DFT results

compound, symmetry, functional, result
BaPd2P2, P4/mmm, r2SCAN+rVV10, cell volume 102.8 Å³; number of formula units Z 1
Sr2Pt2In, Immm, DFT (r2SCAN), unit cell volume 252.2 Å³; number of formula units Z 2; volume per atom 25.22 Å³
Ti2Fe2Rh2GaAl, P-4m2, PET-OMat-S+D3(BJ) (machine-learned potential), unit cell volume 102.7 Å³; number of formula units Z 1
PrAu9Zn3, C2/m, DFT (r2SCAN), unit-cell volume (26 atoms) 468.8 Å³; volume per atom 18.03 Å³